With r2SCAN + spin-orbit coupling, we obtain for holes in KLi6TaO6 in R-3m a max. power factor/τ (T = 300 K) of 6.5 ×10¹⁰ W/(m K² s), a max. power factor/τ (T = 600 K) of 25 ×10¹⁰ W/(m K² s) and a max. power factor/τ (T = 900 K) of 38 ×10¹⁰ W/(m K² s). Calculations on negative charge carriers (e⁻) in Li₆MoN₄ in P4₂/nmc with r2SCAN + spin-orbit coupling yield a max. power factor/τ (T = 300 K) of 11 ×10¹⁰ W/(m K² s), a max. power factor/τ (T = 600 K) of 24 ×10¹⁰ W/(m K² s) and a max. power factor/τ (T = 900 K) of 33 ×10¹⁰ W/(m K² s).